Computed values

Compound; Space group; Case; Theory; Remark; Minimum of the magnetic-ion character at the VBM and at the CBM (DMFT, 0 if gapless or if the gap is set by a wide band) [%]; Electronic heat capacity coefficient by DMFT [mJ/(mol K²)]
tetragonal Co2PrB2; I4/mmm; -; PBEsol+DMFT at 600 K with a fixed double counting; 4f levels left out; 0.00; 5.70
trigonal Al6Rh5Fe; P-3m1; double counting: fixed, bands: pbesol, kelvin: 600; PBEsol+DMFT at 600 K with a fixed double counting; -; 0.00; 7.9
monoclinic Ti2GeSi; P21/m; -; r2SCAN+DMFT at 600 K with a fixed double counting; -; 0.00; 2.20
tetragonal Cr2DySi2C; P4/mmm; -; r2SCAN+DMFT at 600 K with a fixed double counting; 4f levels left out; 0.00; 15.78
hexagonal TiC8; P6/mmm; double counting: fixed, bands: pbesol, kelvin: 600; PBEsol+DMFT at 600 K with a fixed double counting; -; 0.00; 24.3
Ta2Mn3Co; P63/mmc; double counting: fixed, bands: pbesol, kelvin: 600; PBEsol+DMFT at 600 K with a fixed double counting; -; 0.00; 42
ZrTiVMn2Ni; Cm; double counting: fixed, bands: r2scan, kelvin: 600; r2SCAN+DMFT at 600 K with a fixed double counting; -; 0.00; 23.4
Nb2VC2; C2/m; -; r2SCAN+DMFT at 600 K with a fixed double counting; -; 0.00; 5.45